DFT results

## magnesium monosulfide (MgS) (space group P6_3mc)
r²SCAN results
cell volume V: 361.2 Å³
number of formula units Z: 8
volume per atom: 22.58 Å³